Simulation summary

* CuAlTe2 (Pm, no. 6): r²SCAN+rVV10 and r²SCAN 11 component of the elastic stiffness tensor in Voigt notation 86.9 GPa, 12 component of the elastic stiffness tensor in Voigt notation -0.6 GPa, 13 component of the elastic stiffness tensor in Voigt notation 12.0 GPa, 22 component of the elastic stiffness tensor in Voigt notation 95.9 GPa, 23 component of the elastic stiffness tensor in Voigt notation 11.6 GPa, 33 component of the elastic stiffness tensor in Voigt notation 23.1 GPa
* Ag6PtF12 (R-3, no. 148): r2SCAN 15 component of the elastic stiffness tensor in Voigt notation -1.6 GPa
* Mg2ZrRh4Sn (P4/mmm, no. 123): r2SCAN 11 component of the elastic stiffness tensor in Voigt notation 261 GPa, 12 component of the elastic stiffness tensor in Voigt notation 93.1 GPa, 13 component of the elastic stiffness tensor in Voigt notation 140 GPa, 33 component of the elastic stiffness tensor in Voigt notation 206 GPa, 44 component of the elastic stiffness tensor in Voigt notation 85.0 GPa, 66 component of the elastic stiffness tensor in Voigt notation 76.7 GPa
* CrNb2Se4 (C2/m, no. 12): r2SCAN 11 component of the elastic stiffness tensor in Voigt notation 142 GPa, 12 component of the elastic stiffness tensor in Voigt notation 42.0 GPa, 13 component of the elastic stiffness tensor in Voigt notation 35.1 GPa, 22 component of the elastic stiffness tensor in Voigt notation 169 GPa, 23 component of the elastic stiffness tensor in Voigt notation 50.6 GPa, 33 component of the elastic stiffness tensor in Voigt notation 159 GPa
* La2ZnGe (P21/m, no. 11): r2SCAN 11 component of the elastic stiffness tensor in Voigt notation 91.4 GPa, 12 component of the elastic stiffness tensor in Voigt notation 30.4 GPa, 13 component of the elastic stiffness tensor in Voigt notation 42.2 GPa, 22 component of the elastic stiffness tensor in Voigt notation 103 GPa, 23 component of the elastic stiffness tensor in Voigt notation 31.3 GPa, 33 component of the elastic stiffness tensor in Voigt notation 89.4 GPa
* Zr2Zn3In3 (Pmmm, no. 47): r2SCAN 44 component of the elastic stiffness tensor in Voigt notation 66.1 GPa, 55 component of the elastic stiffness tensor in Voigt notation 65.5 GPa, 66 component of the elastic stiffness tensor in Voigt notation 69.0 GPa
* Y2CrTiO6 (P21/c, no. 14): r²SCAN+U 46 component of the elastic stiffness tensor in Voigt notation -4.8 GPa
* SnGeSe2 (Pmc21): r²SCAN+rVV10 11 component of the elastic stiffness tensor in Voigt notation 81.5 GPa, 12 component of the elastic stiffness tensor in Voigt notation 32.1 GPa, 13 component of the elastic stiffness tensor in Voigt notation 12.2 GPa, 22 component of the elastic stiffness tensor in Voigt notation 36.4 GPa, 23 component of the elastic stiffness tensor in Voigt notation 14.1 GPa, 33 component of the elastic stiffness tensor in Voigt notation 54.2 GPa
* Mg30MnTiO32 (P4/mmm, no. 123): r²SCAN+U 11 component of the elastic stiffness tensor in Voigt notation 278 GPa, 12 component of the elastic stiffness tensor in Voigt notation 103 GPa, 13 component of the elastic stiffness tensor in Voigt notation 111 GPa, 33 component of the elastic stiffness tensor in Voigt notation 288 GPa, 44 component of the elastic stiffness tensor in Voigt notation 147 GPa, 66 component of the elastic stiffness tensor in Voigt notation 150 GPa
* LiNdGe2 (Pnma, no. 62): r2SCAN 11 component of the elastic stiffness tensor in Voigt notation 73.9 GPa, 12 component of the elastic stiffness tensor in Voigt notation 41.1 GPa, 13 component of the elastic stiffness tensor in Voigt notation 33.7 GPa, 22 component of the elastic stiffness tensor in Voigt notation 154 GPa, 23 component of the elastic stiffness tensor in Voigt notation 38.1 GPa, 33 component of the elastic stiffness tensor in Voigt notation 128 GPa
* Cu3Nb2O8 (P-1, no. 2): r2SCAN 44 component of the elastic stiffness tensor in Voigt notation 33.3 GPa, 55 component of the elastic stiffness tensor in Voigt notation 37.1 GPa, 66 component of the elastic stiffness tensor in Voigt notation 58.8 GPa, 14 component of the elastic stiffness tensor in Voigt notation 7.6 GPa, 15 component of the elastic stiffness tensor in Voigt notation 43.5 GPa, 16 component of the elastic stiffness tensor in Voigt notation -13.7 GPa
* YNbRh2Bi2 (Pmn21, no. 31): r2SCAN 44 component of the elastic stiffness tensor in Voigt notation 49.8 GPa, 55 component of the elastic stiffness tensor in Voigt notation 48.5 GPa, 66 component of the elastic stiffness tensor in Voigt notation 51.1 GPa
* NiV2O6 (P-1): r²SCAN+U 11 component of the elastic stiffness tensor in Voigt notation 192 GPa, 12 component of the elastic stiffness tensor in Voigt notation 70.5 GPa, 13 component of the elastic stiffness tensor in Voigt notation 66.7 GPa, 22 component of the elastic stiffness tensor in Voigt notation 197 GPa, 23 component of the elastic stiffness tensor in Voigt notation 69.0 GPa, 33 component of the elastic stiffness tensor in Voigt notation 194 GPa
* Cu2HgGeTeSe3 (Cm, no. 8): r²SCAN+rVV10 44 component of the elastic stiffness tensor in Voigt notation 31.6 GPa, 55 component of the elastic stiffness tensor in Voigt notation 32.7 GPa, 66 component of the elastic stiffness tensor in Voigt notation 15.0 GPa, 15 component of the elastic stiffness tensor in Voigt notation -0.7 GPa, 25 component of the elastic stiffness tensor in Voigt notation -0.3 GPa, 35 component of the elastic stiffness tensor in Voigt notation -0.6 GPa
* Sc6Se5 (C2/m, no. 12): r2SCAN 44 component of the elastic stiffness tensor in Voigt notation 49.1 GPa, 55 component of the elastic stiffness tensor in Voigt notation 55.0 GPa, 66 component of the elastic stiffness tensor in Voigt notation 35.3 GPa, 15 component of the elastic stiffness tensor in Voigt notation -22.3 GPa, 25 component of the elastic stiffness tensor in Voigt notation 16.5 GPa, 35 component of the elastic stiffness tensor in Voigt notation -1.8 GPa
* FePd (Pmma, no. 51): r2SCAN 11 component of the elastic stiffness tensor in Voigt notation 277 GPa, 12 component of the elastic stiffness tensor in Voigt notation 94.8 GPa, 13 component of the elastic stiffness tensor in Voigt notation 113 GPa, 22 component of the elastic stiffness tensor in Voigt notation 321 GPa, 23 component of the elastic stiffness tensor in Voigt notation 125 GPa, 33 component of the elastic stiffness tensor in Voigt notation 296 GPa
* Sr2AuP (P21/m, no. 11): r²SCAN+rVV10 11 component of the elastic stiffness tensor in Voigt notation 83.2 GPa, 12 component of the elastic stiffness tensor in Voigt notation 29.7 GPa, 13 component of the elastic stiffness tensor in Voigt notation 27.3 GPa, 22 component of the elastic stiffness tensor in Voigt notation 71.9 GPa, 23 component of the elastic stiffness tensor in Voigt notation 41.8 GPa, 33 component of the elastic stiffness tensor in Voigt notation 82.9 GPa
* Ba2Au3Ge (Pmm2, no. 25): r2SCAN 44 component of the elastic stiffness tensor in Voigt notation 17.0 GPa, 55 component of the elastic stiffness tensor in Voigt notation 19.8 GPa, 66 component of the elastic stiffness tensor in Voigt notation 17.4 GPa
* TcO3F (P21/c): r²SCAN+rVV10 11 component of the elastic stiffness tensor in Voigt notation 34.1 GPa, 12 component of the elastic stiffness tensor in Voigt notation 15.1 GPa, 13 component of the elastic stiffness tensor in Voigt notation 23.0 GPa, 22 component of the elastic stiffness tensor in Voigt notation 37.1 GPa, 23 component of the elastic stiffness tensor in Voigt notation 12.9 GPa, 33 component of the elastic stiffness tensor in Voigt notation 77.9 GPa
* C6H12N2O4Pd (P-1, no. 2): r²SCAN+rVV10 44 component of the elastic stiffness tensor in Voigt notation 8.5 GPa, 55 component of the elastic stiffness tensor in Voigt notation 8.5 GPa, 66 component of the elastic stiffness tensor in Voigt notation 5.0 GPa, 14 component of the elastic stiffness tensor in Voigt notation -2.2 GPa, 15 component of the elastic stiffness tensor in Voigt notation 0.8 GPa, 16 component of the elastic stiffness tensor in Voigt notation -0.7 GPa
* C7H2AgI3O2 (P21/c): r²SCAN+rVV10 46 component of the elastic stiffness tensor in Voigt notation 3.8 GPa
* arsenopyrite-type FeAsSe: r2SCAN 46 component of the elastic stiffness tensor in Voigt notation -21.1 GPa
* ScIr2Si2 (I4/mmm): r2SCAN 11 component of the elastic stiffness tensor in Voigt notation 336 GPa, 12 component of the elastic stiffness tensor in Voigt notation 159 GPa, 13 component of the elastic stiffness tensor in Voigt notation 117 GPa, 33 component of the elastic stiffness tensor in Voigt notation 350 GPa, 44 component of the elastic stiffness tensor in Voigt notation 81.2 GPa, 66 component of the elastic stiffness tensor in Voigt notation 152 GPa
* ScV2O6 (Cm): r²SCAN+U and HSE06 11 component of the elastic stiffness tensor in Voigt notation 235 GPa, 12 component of the elastic stiffness tensor in Voigt notation 94.1 GPa, 13 component of the elastic stiffness tensor in Voigt notation 94.3 GPa, 22 component of the elastic stiffness tensor in Voigt notation 281 GPa, 23 component of the elastic stiffness tensor in Voigt notation 97.3 GPa, 33 component of the elastic stiffness tensor in Voigt notation 196 GPa
* La6Ir4Pd (I-42m): r2SCAN 11 component of the elastic stiffness tensor in Voigt notation 119 GPa, 12 component of the elastic stiffness tensor in Voigt notation 79.2 GPa, 13 component of the elastic stiffness tensor in Voigt notation 62.4 GPa, 33 component of the elastic stiffness tensor in Voigt notation 104 GPa, 44 component of the elastic stiffness tensor in Voigt notation 5.6 GPa, 66 component of the elastic stiffness tensor in Voigt notation 17.0 GPa
* Mg2PtZn (Cmcm, no. 63): r2SCAN 11 component of the elastic stiffness tensor in Voigt notation 132 GPa, 12 component of the elastic stiffness tensor in Voigt notation 54.9 GPa, 13 component of the elastic stiffness tensor in Voigt notation 44.2 GPa, 22 component of the elastic stiffness tensor in Voigt notation 162 GPa, 23 component of the elastic stiffness tensor in Voigt notation 57.4 GPa, 33 component of the elastic stiffness tensor in Voigt notation 156 GPa
* Ag5F7 (P-1, no. 2): r2SCAN 44 component of the elastic stiffness tensor in Voigt notation 14.4 GPa, 55 component of the elastic stiffness tensor in Voigt notation 9.0 GPa, 66 component of the elastic stiffness tensor in Voigt notation 22.3 GPa, 14 component of the elastic stiffness tensor in Voigt notation -3.3 GPa, 15 component of the elastic stiffness tensor in Voigt notation 5.1 GPa, 16 component of the elastic stiffness tensor in Voigt notation -8.6 GPa
* CaLa2PdO6 (P21/c, no. 14): r2SCAN 44 component of the elastic stiffness tensor in Voigt notation 62.9 GPa, 55 component of the elastic stiffness tensor in Voigt notation 48.8 GPa, 66 component of the elastic stiffness tensor in Voigt notation 89.1 GPa, 15 component of the elastic stiffness tensor in Voigt notation -3.0 GPa, 25 component of the elastic stiffness tensor in Voigt notation 7.4 GPa, 35 component of the elastic stiffness tensor in Voigt notation -10.4 GPa
* clinohedrite (CaZnSiO4·H2O): r2SCAN 11 component of the elastic stiffness tensor in Voigt notation 150 GPa, 12 component of the elastic stiffness tensor in Voigt notation 62.0 GPa, 13 component of the elastic stiffness tensor in Voigt notation 66.7 GPa, 22 component of the elastic stiffness tensor in Voigt notation 132 GPa, 23 component of the elastic stiffness tensor in Voigt notation 76.7 GPa, 33 component of the elastic stiffness tensor in Voigt notation 191 GPa
* V5Ru6Zn (Cmmm, no. 65): r2SCAN 44 component of the elastic stiffness tensor in Voigt notation 118 GPa, 55 component of the elastic stiffness tensor in Voigt notation 120 GPa, 66 component of the elastic stiffness tensor in Voigt notation 100 GPa
* La2Pt8Sb (Amm2, no. 38): r2SCAN 11 component of the elastic stiffness tensor in Voigt notation 249 GPa, 12 component of the elastic stiffness tensor in Voigt notation 93.4 GPa, 13 component of the elastic stiffness tensor in Voigt notation 146 GPa, 22 component of the elastic stiffness tensor in Voigt notation 213 GPa, 23 component of the elastic stiffness tensor in Voigt notation 133 GPa, 33 component of the elastic stiffness tensor in Voigt notation 208 GPa
* Cu2ZrTeS2 (C2/m): r2SCAN 11 component of the elastic stiffness tensor in Voigt notation 105 GPa, 12 component of the elastic stiffness tensor in Voigt notation 32.4 GPa, 13 component of the elastic stiffness tensor in Voigt notation 26.1 GPa, 22 component of the elastic stiffness tensor in Voigt notation 99.4 GPa, 23 component of the elastic stiffness tensor in Voigt notation 17.6 GPa, 33 component of the elastic stiffness tensor in Voigt notation 55.7 GPa